Simulation summary

Ho2RhGe2 (space group C2/m) was studied in r²SCAN, where its Ge 4p orbital occupancy per atom equals 3.0 and its normalized first moment of the occupied Ge 4p projected density of states about EF equals -2.96 eV.

Within r²SCAN, Ta3AsSe3 (space group P63/m) is found to have a Ta 5d orbital occupancy per atom of 4.1, a normalized first moment of the occupied Ta 5d projected density of states about EF of -3.07 eV, an As 4s orbital occupancy per atom of 1.5, a normalized first moment of the occupied As 4s projected density of states about EF of -12.21 eV, an As 4p orbital occupancy per atom of 3.7 and a normalized first moment of the occupied As 4p projected density of states about EF of -4.23 eV.

Gd2SnS5 (space group Pbam) was studied in r²SCAN, where its S 3p orbital occupancy per atom equals 4.6 and its band center ε_3p − E_VBM of occupied S states equals -2.60 eV.

KCu2InCl6 (space group R-3) was studied in r2SCAN+rVV10, where its K 3p orbital occupancy per atom equals 6.0, its band center ε_3p − E_VBM of occupied K states equals -13.23 eV, its Cu 3d orbital occupancy per atom equals 9.8, its band center ε_3d − E_VBM of occupied Cu states equals -0.60 eV, its In 5s orbital occupancy per atom equals 0.9 and its band center ε_5s − E_VBM of occupied In states equals -8.05 eV.

Within r²SCAN, ZrTiInAl (space group P4mm) is found to have a Zr 4d orbital occupancy per atom of 3.2, a normalized first moment of the occupied Zr 4d projected density of states about EF of -1.68 eV, a Ti 3d orbital occupancy per atom of 2.9, a normalized first moment of the occupied Ti 3d projected density of states about EF of -1.22 eV, an In 5s orbital occupancy per atom of 1.1 and a normalized first moment of the occupied In 5s projected density of states about EF of -6.18 eV.

BaLaON (space group Pmc21) was studied in r²SCAN, where its Ba 5p orbital occupancy per atom equals 5.9, its band center ε_5p − E_VBM of occupied Ba states equals -12.24 eV, its La 5d orbital occupancy per atom equals 1.6, its band center ε_5d − E_VBM of occupied La states equals -1.85 eV, its La 4f orbital occupancy per atom equals 0.2 and its band center ε_4f − E_VBM of occupied La states equals -1.50 eV.

Within r²SCAN, Y2ScP3 (space group I4/mmm) is found to have an Y 4d orbital occupancy per atom of 2.0, a Sc 3d orbital occupancy per atom of 1.7, a P 3p orbital occupancy per atom of 4.0 and a normalized first moment of the occupied P 3p projected density of states about EF of -2.29 eV.

Li2Ba2UO6 (space group R-3m) was studied in r²SCAN, where its Ba 5p orbital occupancy per atom equals 5.9, its band center ε_5p − E_VBM of occupied Ba states equals -11.15 eV, its U 6d orbital occupancy per atom equals 1.8, its band center ε_6d − E_VBM of occupied U states equals -2.87 eV, its U 5f orbital occupancy per atom equals 2.5 and its band center ε_5f − E_VBM of occupied U states equals -1.65 eV.